We ran r²SCAN+rVV10 on zinc-blende ZnS [#216] and found that its unit cell volume is 154.9 Å³ and its number of formula units Z is 4.
When Sc<sub>6</sub>Te<sub>5</sub> [#12] is calculated with DFT-PBEsol, the cell volume V is 544.6 Å³ and the number of formula units Z is 2.
When KBrCl<sub>4</sub> [#140] is calculated with r²SCAN+rVV10, the unit cell volume is 692.2 Å³ and the number of formula units Z is 4.
We ran DFT (LDA) on SnGeSe<sub>4</sub> [#112] and found that its unit-cell volume is 320.1 Å³, its number of formula units Z is 2 and its volume per atom is 26.68 Å³.
When Pt6AuBi [Fm-3m] is calculated with SCAN, the unit-cell volume is 518.5 Å³ and the number of atoms in the cell is 32.
We ran DFT-HSE06 on zinc-blende boron phosphide [#216] and found that its conventional cell volume is 92.64 Å³, its number of atoms in the cell is 8 and its volume per atom is 11.58 Å³.
We ran DFT-PBEsol on BaPtO₃ [P6₃/mmc] and found that its unit cell volume is 149.9 Å³ and its number of formula units Z is 2.
When NaLiH<sub>2</sub>S<sub>2</sub> [#6] is calculated with SevenNet-l3i5+D3(BJ) (machine-learned potential), the cell volume (6 atoms) is 96.92 Å³.
When Ni7Ag [Fm-3m] is calculated with r²SCAN-L, the cell volume V is 369.7 Å³, the number of atoms in the cell is 32 and the volume per atom is 11.55 Å³.
We ran DFT-r2SCAN on Nb9O [P-3m1] and found that its cell volume V is 508.2 Å³, its number of formula units Z is 3 and its volume per atom is 16.94 Å³.
When calcium molybdate (CaMoO<sub>4</sub>) [#13] is calculated with DFT-r2SCAN, the volume of the unit cell is 153.5 Å³, the number of atoms in the cell is 12 and the volume per atom is 12.79 Å³.
When Cd<sub>2</sub>Zn<sub>4</sub>S<sub>3</sub>Se<sub>3</sub> [#156] is calculated with DFT-PBEsol, the unit cell volume is 270.6 Å³ and the number of atoms in the cell is 12.
When low quartz (silicon dioxide) is calculated with PET-MAD-S 1.6 (machine-learned potential), the conventional cell volume (Z = 3) is 113.8 Å³.
When La<sub>2</sub>OsRhSi<sub>4</sub> [#38] is calculated with OFR2, the volume of the conventional unit cell (16 atoms) is 300.5 Å³.
When Ta<sub>2</sub>NbCoP<sub>2</sub>S<sub>2</sub> [#160] is calculated with DFT-PBEsol, the unit cell volume (hexagonal axes, 24 atoms) is 366.2 Å³.
We ran DFT (LDA) on GaAl4P5 [I-4m2] and found that its unit cell volume (20 atoms) is 401.2 Å³ and its volume per atom is 20.06 Å³.
We ran DFT-PBEsol on Ag<sub>2</sub>In<sub>4</sub>Ni<sub>2</sub>BiSb<sub>3</sub> [#5] and found that its cell volume is 505.1 Å³ and its number of atoms in the cell is 24.
We ran SevenNet-0 (machine-learned potential) on LaY<sub>3</sub>Hf<sub>3</sub>ZrO<sub>14</sub> [#166] and found that its unit cell volume (hexagonal axes, Z = 3) is 897.7 Å³.
When hafnium silicon selenide (HfSiSe) [#129] is calculated with PBE+D3(BJ), the cell volume V (Z = 2) is 105.7 Å³.
When Y2Ge2O7 [C2/m] is calculated with DFT-r2SCAN, the unit cell volume (22 atoms) is 310.2 Å³.
We ran rMS-RPBEl on ScAg<sub>3</sub>P<sub>2</sub>O<sub>8</sub> [#12] and found that its unit-cell volume (28 atoms) is 374.4 Å³.
When TiTaV2Ge2 [P4mm] is calculated with SG4, the conventional cell volume (6 atoms) is 88.91 Å³.
When Si3Sb4 [Fd-3m] is calculated with MACE-MPA-0 (machine-learned potential), the cell volume V is 1496 Å³ and the number of atoms in the cell is 56.
When GdCd<sub>4</sub>O(BO<sub>3</sub>)<sub>3</sub> [#8] is calculated with RPBE, the unit cell volume (Z = 2) is 467.3 Å³.